Calculated properties

Formula  Symmetry  Method  Result
ordered La3In0.5Al0.5  P4/mmm  r2SCAN meta-GGA  interband ε_2 at 3 eV 8.7; interband ε_2 at 5 eV 6.9
Y5AgS4  C2/m  r2SCAN meta-GGA  interband ε_2 at 3 eV 3.5; interband ε_2 at 5 eV 4.4
Sc3CuGa3  C2/m  r2SCAN meta-GGA  interband ε_2 at 3 eV 9.3; interband ε_2 at 5 eV 11
titanium monoantimonide  P213  r2SCAN meta-GGA  interband ε_2 at 3 eV 17; interband ε_2 at 5 eV 14
NiPdZn2  P4/mmm  r2SCAN meta-GGA  interband ε_2 at 3 eV 9.0; interband ε_2 at 5 eV 6.7
Ti2Fe3Al  P63/mmc  r2SCAN meta-GGA  interband ε_2 at 3 eV 17; interband ε_2 at 5 eV 5.8
NdCuIn  P-62m  r2SCAN meta-GGA  interband ε_2 at 0.5 eV 50; interband ε_2 at 0.75 eV 34; interband ε_2 at 1 eV 33; interband ε_2 at 1.25 eV 31; interband ε_2 at 1.5 eV 25; interband ε_2 at 2 eV 20
ordered Zr2.5Ti0.5Pd2  P4/mmm  r2SCAN meta-GGA  interband ε_2 at 3 eV 8.7; interband ε_2 at 5 eV 10
FeCoRuAl  F-43m  r2SCAN meta-GGA  interband ε_2 at 0.5 eV 19; interband ε_2 at 0.75 eV 20; interband ε_2 at 1 eV 17; interband ε_2 at 1.25 eV 19; interband ε_2 at 1.5 eV 19; interband ε_2 at 2 eV 36
YRh4CuGa2  P4/mmm  r2SCAN meta-GGA  interband ε_2 at 3 eV 16; interband ε_2 at 5 eV 6.6
Cs2CaYbP2  P-4m2  r2SCAN+rVV10  interband ε_2 at 0.5 eV 0.50; interband ε_2 at 0.75 eV 1.9; interband ε_2 at 1 eV 3.5; interband ε_2 at 1.25 eV 2.4; interband ε_2 at 1.5 eV 1.4; interband ε_2 at 2 eV 0.60
HfZr2Pd9  P4/mmm  r2SCAN meta-GGA  interband ε_2 at 0.5 eV 4.9; interband ε_2 at 0.75 eV 6.6; interband ε_2 at 1 eV 12; interband ε_2 at 1.25 eV 15; interband ε_2 at 1.5 eV 19; interband ε_2 at 2 eV 36
dinickel boride  I4/mcm  r2SCAN meta-GGA  interband ε_2 at 0.5 eV 39; interband ε_2 at 0.75 eV 27; interband ε_2 at 1 eV 29; interband ε_2 at 1.25 eV 26; interband ε_2 at 1.5 eV 22; interband ε_2 at 2 eV 21
HfRu3B  Pm-3m  r2SCAN meta-GGA  interband ε_2 at 0.5 eV 41; interband ε_2 at 0.75 eV 19; interband ε_2 at 1 eV 16; interband ε_2 at 1.25 eV 12; interband ε_2 at 1.5 eV 8.3; interband ε_2 at 2 eV 12
Ba2Au4Ge3Sb  P-4m2  r2SCAN meta-GGA  interband ε_2 at 3 eV 12; interband ε_2 at 5 eV 7.6
LaPtIn4  Cmcm  r2SCAN meta-GGA  interband ε_2 at 3 eV 13; interband ε_2 at 5 eV 6.7